Simulation summary

With r2SCAN+rVV10, we obtain for AgZn₂GaTe₄ (I4̄2m) a frequency of the highest phonon mode of 220 1/cm, a highest Γ-point LO phonon wavenumber of 220 1/cm, an arithmetic mean of the phonon frequencies of 123 1/cm, a Debye temperature from the first moment of the phonon density of states of 236 K, a maximum phonon gap width Δω_max of 14 1/cm and an energy of zero-point lattice vibrations of 22.9 meV atom⁻¹.

With r2SCAN, we obtain for PrMg (Pm3̄m) a SC gap with 4f magnetism ignored of 0.17 meV, a relative width of the SC gap distribution (4f moments ignored) of 42 %, a London penetration length excluding 4f moments of 70 nm, a coherence length ξ neglecting 4f moments of 290 nm, a phonon-enhanced Sommerfeld coefficient of 8.0 mJ/(K² mol of formula units) and a N(E_F) for both spins of 1.10 per eV per atom.

Calculations on La₃GeC (Pmc2₁) with r2SCAN yield an interband ε_2 at 3 eV of 14 and an interband ε_2 at 5 eV of 7.1.

Calculations on LaIrSb2 (Cmmm) with HSE06 yield a calculated electronic band gap of 0.00 eV.